Calculations on Zn2YCa (P4/mmm) with r²SCAN yield a zinc electric field gradient (V_zz) of 2.22 ×10²¹ V/m², a η of the EFG at Zn of 0.98, a size of the Zn NMR quadrupolar coupling C_Q of 6.56 MHz and a frequency of the uppermost Zn NQR line of 1.74 MHz.
With rVV10, we obtain for a 2D sheet of Ga2Te5 (Cmc21) (1-layer) a cleavage energy E_cl of 0.38 J/m².
With r2SCAN+U, we obtain for 6H-perovskite Ru2NiBa3O9 a Ba 5p orbital occupancy per atom of 5.9, a centroid of the occupied Ba 5p PDOS (E_VBM = 0) of -11.21 eV, a Ni 3d orbital occupancy per atom of 8.1, a centroid of the occupied Ni 3d PDOS (E_VBM = 0) of -3.48 eV, a Ru 4d orbital occupancy per atom of 5.6 and a centroid of the occupied Ru 4d PDOS (E_VBM = 0) of -4.21 eV.
With r2SCAN with HSE06 band edges, we obtain for AuCu on ZnTe(110) (remark: this method failed its lab check) an n-SBH of 1.18 eV and a p-SBH of 0.78 eV.
Calculations on TaKSiS5 (P-1) with r²SCAN yield a mean K Bader volume of 23.1 Å³, a mean Ta Bader volume of 12.1 Å³, a mean Si Bader volume of 5.6 Å³ and a mean S Bader volume of 31.0 Å³.
With Boltzmann equation in the hybrid HSE06, we obtain for CdHgTe2 (I-42d) (temperature: 300) a HSE06-BTE ⟨κ_l⟩ at 300 K of 1.31 W m⁻¹ K⁻¹, a lowest principal lattice thermal conductivity (LTC) at 300 K from an HSE06 phonon BTE calculation of 1.29 W m⁻¹ K⁻¹, a max/min LTC anisotropy at 300 K (DFT-HSE06 + BTE) of 1.06, a mean relative phonon linewidth at 300 K (BTE, HSE06) of 5.16 % and an off-diagonal share of the lattice thermal conductivity at 300 K in an HSE06 BTE calculation of 6.92 %.
Calculations on Ni21W2B6 (Fm-3m) with r²SCAN yield a tungsten electric field gradient (V_zz) of 0.00 ×10²¹ V/m², a boron electric field gradient (V_zz) of 0.31 ×10²¹ V/m², a η of the EFG at B of 0.00, a size of the B NMR quadrupolar coupling C_Q of 0.302 MHz and a frequency of the uppermost B NQR line of 0.151 MHz.
Calculations on PuTl2KCl6 (P21/c) with r2SCAN+U yield a convex hull distance ΔE_hull of 22 meV atom⁻¹ and a ρ_calc of 4.61 g/cm3.